CuCaSrAs2 (Cmc21) was studied in r2SCAN, where its hull distance equals 92 meV/atom, its crystal binding energy relative to isolated atoms equals 3.70 eV/atom, its total DOS at the Fermi energy equals 0.56 per eV per atom, its bare electronic specific heat coefficient γ equals 6.65 mJ/(mol K²) and its density equals 4.65 g/cm3. Within r2SCAN, Mg5Zn2 (C2/c) is found to have a hull distance of 37 meV/atom, a crystal binding energy relative to isolated atoms of 1.68 eV/atom, a total DOS at the Fermi energy of 0.37 per eV per atom, a bare electronic specific heat coefficient γ of 6.09 mJ/(mol K²) and a density of 2.96 g/cm3. Within r2SCAN, Ga2Hf3Sb (Pbcm) is found to have a hull distance of 0.0 meV/atom, a crystal binding energy relative to isolated atoms of 5.17 eV/atom, a total DOS at the Fermi energy of 0.46 per eV per atom, a bare electronic specific heat coefficient γ of 6.54 mJ/(mol K²), a density of 11.54 g/cm3 and an E_form (SOC) of -0.619 eV/atom. Within r2SCAN, Rh3Zn2Ge (Cmmm) is found to have a hull distance of 18 meV/atom, a crystal binding energy relative to isolated atoms of 4.41 eV/atom, a total DOS at the Fermi energy of 0.23 per eV per atom, a bare electronic specific heat coefficient γ of 3.30 mJ/(mol K²) and a density of 10.59 g/cm3. Within r2SCAN, AlGa2NAs2 (Cm) is found to have a wavenumber of the lowest-lying optical phonon at the Brillouin zone centre (negative if imaginary) of 90.39 1/cm, an isotropically averaged linear thermal expansion coefficient (TEC) at 300 K of 6.585 ppm/K, a Gruneisen gamma at 300 K of 0.961, a constant-pressure heat capacity at 300 K of 128.94 J/(mol K) and an entropy at 298.15 K of 154.44 J/(mol K). Within r2SCAN, AuLaAs (P63/mmc) is found to have a hull distance of 75 meV/atom, a crystal binding energy relative to isolated atoms of 4.56 eV/atom, a total DOS at the Fermi energy of 0.09 per eV per atom, a bare electronic specific heat coefficient γ of 0.66 mJ/(mol K²), a density of 9.42 g/cm3 and an E_form (SOC) of -1.163 eV/atom. Pd5In3:Pt (6 Pt_Pd per 20 Pd sites) was studied in r2SCAN, where its relative formation volume equals -12.8 %, its formation energy equals -0.575 eV/atom and its energy above competing phases equals 0.0092 eV/atom. Within a learned potential, harmonic, on a structure that the potential relaxed and DFT didn't, V2BaO2F8 (P6) is found to have a MLIP ratio of the top to the bottom of the first phonon gap (1 if gapless) of 1.38, an E_ZP (ML potential) of 58.3 meV/atom and a vibrational contribution to the entropy at T = 298 K (ML potential) of 364 J/(mol K). Within r2SCAN, MoY2C2 (P42/mnm) is found to have a hull distance of 6 meV/atom, a crystal binding energy relative to isolated atoms of 6.25 eV/atom, a total DOS at the Fermi energy of 0.39 per eV per atom, a bare electronic specific heat coefficient γ of 4.60 mJ/(mol K²) and a density of 6.08 g/cm3. Sc4O (Pm-3m) was studied in PBEsol (remark: doubtful: the cell is unstable against strain in DFT), where its isotropically averaged linear thermal expansion coefficient (TEC) at 300 K equals 12.32 ppm/K, its Gruneisen gamma at 300 K equals 1.430, its constant-pressure heat capacity at 300 K equals 121.25 J/(mol K) and its entropy at 298.15 K equals 146.45 J/(mol K). Zn5ZrMg4 (P4/mmm) was studied in r2SCAN, where its hull distance equals 68 meV/atom, its crystal binding energy relative to isolated atoms equals 2.12 eV/atom, its total DOS at the Fermi energy equals 0.31 per eV per atom, its bare electronic specific heat coefficient γ equals 7.3 mJ/(mol K²) and its density equals 4.90 g/cm3. BeHg3Te4 (P-43m) was studied in r2SCAN+rVV10, where its vibrational entropy S_vib at T = 50 K equals 96.8 J/(mol K), its vibrational entropy S_vib at T = 100 K equals 186.4 J/(mol K), its vibrational entropy S_vib at T = 200 K equals 302.4 J/(mol K), its vibrational entropy S_vib at T = 298 K equals 376.8 J/(mol K), its vibrational entropy S_vib at T = 600 K equals 512.8 J/(mol K) and its vibrational entropy S_vib at T = 1000 K equals 613.6 J/(mol K). Within r2SCAN, harmonic, Au5Na (P6/mmm) is found to have an upper-to-lower edge frequency ratio of the lowest phonon band gap (r2SCAN, 1 if no gap) of 1, a r2SCAN ZPE of 17.1 meV/atom and a vib. entropy (298 K, r2SCAN) of 292.8 J/(mol K). SbAs2 (C2/m) was studied in r2SCAN+rVV10, where its hull distance equals 43 meV/atom, its crystal binding energy relative to isolated atoms equals 2.94 eV/atom, its total DOS at the Fermi energy equals 0.07 per eV per atom, its bare electronic specific heat coefficient γ equals 0.48 mJ/(mol K²), its density equals 6.03 g/cm3 and its E_form (SOC) equals 0.036 eV/atom. Within r2SCAN, Nb2Ba2O7 (Cmc21) is found to have a Cv (T = 50 K) of 47 J/(mol K), a Cv (T = 100 K) of 107 J/(mol K), a Cv (T = 200 K) of 182 J/(mol K), a Cv (T = 298 K) of 219 J/(mol K), a Cv (T = 600 K) of 256 J/(mol K) and a Cv (T = 1000 K) of 267 J/(mol K). Within r2SCAN, Ni4GdB (P6/mmm) is found to have a hull distance of 0.0 meV/atom, a crystal binding energy relative to isolated atoms of 5.24 eV/atom, a total DOS at the Fermi energy of 0.36 per eV per atom, a bare electronic specific heat coefficient γ of 5.16 mJ/(mol K²) and a density of 9.09 g/cm3. MoSeTe (P3m1) was studied in PBEsol+DMFT, where its Sommerfeld constant equals 2.637 mJ/(mol K²). NiCoZrSi2 (I-4m2) (-2% axial strain in the [001] direction) was studied in PBEsol+DMFT, where its Sommerfeld constant equals 16.490 mJ/(mol K²). Y5Si4 (Pnma) was studied in r2SCAN, where its vibrational entropy S_vib at T = 50 K equals 23.4 J/(mol K), its vibrational entropy S_vib at T = 100 K equals 88.2 J/(mol K), its vibrational entropy S_vib at T = 200 K equals 202.5 J/(mol K), its vibrational entropy S_vib at T = 298 K equals 283.5 J/(mol K), its vibrational entropy S_vib at T = 600 K equals 433.8 J/(mol K) and its vibrational entropy S_vib at T = 1000 K equals 547.2 J/(mol K). Within r2SCAN, HfTe (P-6m2) is found to have a wavenumber of the lowest-lying optical phonon at the Brillouin zone centre (negative if imaginary) of 175.8 1/cm, an isotropically averaged linear thermal expansion coefficient (TEC) at 300 K of 8.309 ppm/K, a Gruneisen gamma at 300 K of 1.550, a constant-pressure heat capacity at 300 K of 48.82 J/(mol K) and an entropy at 298.15 K of 76.18 J/(mol K). Rh7Zr4Si6 (Im-3m) (temperature: 300) was studied in PET-MAD, anharmonic (SCPH), at 300 K, on a structure that the potential relaxed and DFT didn't, where its volume at 300 K from SCPH with a machine-learned potential equals 15.31 Å^3/atom and its SCPH vibrational entropy S_vib at 300 K (MLIP) equals 476 J/(mol K). TaVGe4 (P-1) was studied in PBEsol+DMFT, where its Sommerfeld constant equals 5.790 mJ/(mol K²). Within r2SCAN+rVV10, BaSb2O4 (C2/m) is found to have a vibrational entropy S_vib at T = 50 K of 26.6 J/(mol K), a vibrational entropy S_vib at T = 100 K of 67.9 J/(mol K), a vibrational entropy S_vib at T = 200 K of 139.3 J/(mol K), a vibrational entropy S_vib at T = 298 K of 192.5 J/(mol K), a vibrational entropy S_vib at T = 600 K of 302.4 J/(mol K) and a vibrational entropy S_vib at T = 1000 K of 388.5 J/(mol K). SrSbO2F (P21/m) was studied in r2SCAN, where its Cv (T = 50 K) equals 26.5 J/(mol K), its Cv (T = 100 K) equals 58.0 J/(mol K), its Cv (T = 200 K) equals 91.0 J/(mol K), its Cv (T = 298 K) equals 105.5 J/(mol K), its Cv (T = 600 K) equals 119.0 J/(mol K) and its Cv (T = 1000 K) equals 122.5 J/(mol K). RuCrAs (Pnma) was studied in r2SCAN, where its hull distance equals 0.0 meV/atom, its crystal binding energy relative to isolated atoms equals 4.52 eV/atom, its total DOS at the Fermi energy equals 0.03 per eV per atom, its bare electronic specific heat coefficient γ equals 0.24 mJ/(mol K²) and its density equals 8.50 g/cm3. Within r2SCAN, Ga2CrTa6 (P-62m) is found to have a hull distance of 98 meV/atom, a crystal binding energy relative to isolated atoms of 6.43 eV/atom, a total DOS at the Fermi energy of 0.75 per eV per atom, a bare electronic specific heat coefficient γ of 15.84 mJ/(mol K²), a density of 14.12 g/cm3 and an E_form (SOC) of -0.117 eV/atom. Within r2SCAN, Nb2CuP (P21/m) is found to have a hull distance of 71 meV/atom, a crystal binding energy relative to isolated atoms of 5.66 eV/atom, a total DOS at the Fermi energy of 0.31 per eV per atom, a bare electronic specific heat coefficient γ of 2.96 mJ/(mol K²) and a density of 7.90 g/cm3. Within r2SCAN, In4Au2Ba3 (C2/m) is found to have a hull distance of 36 meV/atom, a crystal binding energy relative to isolated atoms of 3.18 eV/atom, a total DOS at the Fermi energy of 0.64 per eV per atom, a bare electronic specific heat coefficient γ of 13.50 mJ/(mol K²), a density of 7.50 g/cm3 and an E_form (SOC) of -0.675 eV/atom. Ni19Y3B10 (C2/m) was studied in r2SCAN, where its hull distance equals 13 meV/atom, its crystal binding energy relative to isolated atoms equals 5.51 eV/atom, its total DOS at the Fermi energy equals 0.51 per eV per atom, its bare electronic specific heat coefficient γ equals 38.7 mJ/(mol K²) and its density equals 7.63 g/cm3. Within r2SCAN, SrSi7P10 (P1) is found to have a vibrational entropy S_vib at T = 50 K of 34 J/(mol K), a vibrational entropy S_vib at T = 100 K of 112 J/(mol K), a vibrational entropy S_vib at T = 200 K of 272 J/(mol K), a vibrational entropy S_vib at T = 298 K of 407 J/(mol K), a vibrational entropy S_vib at T = 600 K of 688 J/(mol K) and a vibrational entropy S_vib at T = 1000 K of 909 J/(mol K). GaRuMnMg (F-43m) was studied in r2SCAN, where its hull distance equals 40 meV/atom, its crystal binding energy relative to isolated atoms equals 3.74 eV/atom, its total DOS at the Fermi energy equals 0.28 per eV per atom, its bare electronic specific heat coefficient γ equals 2.64 mJ/(mol K²) and its density equals 7.18 g/cm3. Within r2SCAN, CoMgLa2Ca (P4/mmm) is found to have a hull distance of 88 meV/atom, a crystal binding energy relative to isolated atoms of 3.27 eV/atom, a total DOS at the Fermi energy of 0.75 per eV per atom, a bare electronic specific heat coefficient γ of 8.80 mJ/(mol K²) and a density of 4.39 g/cm3.